According to r2SCAN+rVV10 with HSE06 band edges, cadmium on the tellurium site in ordered Mg0.5Cd0.5Te (space group Pmc2_1) (site 2a at 0 0.16 0.63, in the growth that favours it most) has a formation energy with Fermi level in mid gap of 2.65 eV.

At the r2SCAN with HSE06 band edges level, substitutional boron on the germanium site in ordered Ge0.25Si0.75 (space group P-4m2) (in the growth that favours it most) shows a formation energy with Fermi level in mid gap of 0.66 eV.

At the r2SCAN with HSE06 band edges level, C on P's site in zinc-blende GaP (space group F-43m) (in the growth that favours it most) shows a formation energy with Fermi level in mid gap of 1.23 eV.

At the r2SCAN with HSE06 band edges level, substitutional yttrium on the thorium site in thorium nitride fluoride (space group R-3m) (in the growth that favours it most) shows a formation energy with Fermi level in mid gap of 0.42 eV.

At the r2SCAN with HSE06 band edges level, substitutional sulfur on the chlorine site in PbFCl-type neodymium oxychloride (in the growth that favours it most) (remark: further charges may be stable) shows a formation energy with Fermi level in mid gap of 0.26 eV.

At the r2SCAN with HSE06 band edges level, rubidium on the cesium site in CdCsH5Rb2 (space group I4/mcm) (in equilibrium with the phases into which the crystal would decompose) shows a formation energy with Fermi level in mid gap of 0.05 eV.

At the r2SCAN with HSE06 band edges level, substitutional niobium on the silicon site in pseudocubic P4Si3 (space group P-43m) (in the growth that favours it most) shows a formation energy with Fermi level in mid gap of 2.49 eV.

At the r2SCAN+rVV10 with HSE06 band edges level, a bromine vacancy defect in C12H18Br4 (space group Cc) (site 4a at 0.36 0.02 0.31, in equilibrium with the phases into which the crystal would decompose) shows a formation energy with Fermi level in mid gap of 1.27 eV.